tetragonal ordered AgCl<sub>0.5</sub>Br<sub>0.5</sub> in P4/mmm, no. 123 | PET-OMAD-S (machine-learned potential) | unit cell volume: 79.61 Å³ | number of atoms in the cell: 4
tetragonal NiLaCa<sub>2</sub>Ba in P4/mmm, no. 123 | OFR2 | unit cell volume: 180.0 Å³ | number of formula units Z: 1
B2 Hf1 O6 Sr1 in #148 | DFT (r2SCAN) | unit cell volume (hexagonal axes, 30 atoms): 364.2 Å³
Mg2TaNb3N6 in C2/m | DFT (r2SCAN) | unit cell volume: 249.4 Å³ | number of atoms in the cell: 24
cubic AgMg<sub>2</sub>Sb in Fm-3m, no. 225 | DFT (r2SCAN) | unit cell volume: 339.9 Å³ | number of atoms in the cell: 16
hexagonal PtIr<sub>3</sub> in P-6m2, no. 187 | DFT (r2SCAN) | unit cell volume (4 atoms): 58.18 Å³
SnSiGe2 in Pm | DFT-PBEsol | unit cell volume: 198.9 Å³ | number of formula units Z: 2
LiBe2PbGe in P4/nmm | DFT-PBE | unit cell volume (10 atoms): 170.5 Å³
rhombohedral Cs<sub>2</sub>Fe<sub>2</sub>HfO<sub>11</sub>P<sub>2</sub> in R32, no. 155 | r2SCAN+U | unit cell volume (hexagonal axes, Z = 3): 889.9 Å³
HoNiGe2 in Cmcm | DFT (r2SCAN) | unit cell volume: 277.0 Å³ | number of atoms in the cell: 16
4H-tin diselenide | PBE+D3(BJ) | unit cell volume: 153.4 Å³ | number of formula units Z: 2
TiC in P63/mmc | DFT-PBEsol | unit cell volume: 47.34 Å³ | number of formula units Z: 2
monoclinic Ca<sub>4</sub>PAsI<sub>2</sub> in P2/m, no. 10 | hybrid DFT (HSE06) | unit cell volume: 244.8 Å³ | number of atoms in the cell: 8
hexagonal Sn<sub>2</sub>AuIrMg<sub>4</sub> in P-6m2, no. 187 | MS-PBEl | unit cell volume: 160.3 Å³ | number of formula units Z: 1
AlIn5N6 in P31m | DFT-PBE | unit cell volume: 180.3 Å³ | number of atoms in the cell: 12
Pb2HgS3 in Cmcm | PET-MAD-S 1.6 (machine-learned potential) | unit cell volume (24 atoms): 606.3 Å³ | volume per atom: 25.26 Å³